Calculated properties

| Compound | Space group | Case | Functional | Result |
|---|---|---|---|---|
| rhombohedral NaSrTeI | R3m | - | WC | volume 35.9 Å³/atom |
| monoclinic Fe3(PO4)2(OH)2 | P2_1/c | at T = 300 K | r²SCAN+U | phonon frequency below which 50% of the heat is carried 71 cm-1; phonon frequency below which 90% of the heat is carried 183 cm-1 |